DFT results

* C15 GdPt2: r2SCAN spin contribution to the Gd magnetic moment 7.12 μB